Calculated properties

| crystal | symmetry | case | method | remark | result |
|---|---|---|---|---|---|
| C<sub>7</sub>H<sub>8</sub>N<sub>4</sub>Te | No. 4 | - | r2SCAN+D3(BJ) | doubtful: the cell isn't fully relaxed | mean electron effective mass 4.61 electron masses |
| ordered CaTe<sub>0.8</sub>S<sub>0.2</sub> | No. 166 | - | r2SCAN+rVV10 | - | formation energy -2.00 eV per atom |
| ordered MgSe<sub>0.75</sub>S<sub>0.25</sub> | No. 160 | p-type carriers | r2SCAN + spin-orbit coupling | - | Seebeck coefficient at 600 K (doping 1e+18 per cm³) 648 μV/K; Seebeck coefficient at 600 K (doping 1e+19 per cm³) 451 μV/K; Seebeck coefficient at 600 K (doping 1e+20 per cm³) 266 μV/K; Seebeck coefficient at 600 K (doping 1e+21 per cm³) 135 μV/K |
| InHf<sub>3</sub>N<sub>2</sub> | No. 194 | - | DFT (r2SCAN) | - | plasma frequency 2.96 eV; rms Fermi velocity 3.61 ×10⁵ m/s; resistivity times mean free path 21.8 ×10⁻¹⁶ Ω m²; lowest plasma frequency 2.78 eV; highest plasma frequency 3.05 eV; resistivity times mean free path along best axis 20.5 ×10⁻¹⁶ Ω m² |
| Sr<sub>3</sub>HfO<sub>5</sub> | No. 62 | - | DFT (r2SCAN) | - | formation energy -3.31 eV per atom |
| CaCdHf<sub>2</sub>O<sub>6</sub> | No. 44 | - | MACE-MPA-0 (machine-learned potential) | - | shear modulus (Hill average) 84.05 GPa; Young's modulus (Hill average) 216.3 GPa; Poisson's ratio (Hill average) 0.287; longitudinal speed of sound in a polycrystal 6.032 km/s; transverse speed of sound in a polycrystal 3.300 km/s; elastic Debye temperature 465.6 K |
| RuBrCl<sub>6</sub> | No. 15 | - | hybrid DFT (HSE06) | - | calculated least direct gap 1.51 eV |
| Ag2NiGeS4 | I-4 | - | PBEsol+SOC | - | density of states within about 0.2 eV of the Fermi level 0.582 states/eV per atom; largest spin moment on one atom 0.980 μB; largest orbital moment on one atom, in size 0.120 μB |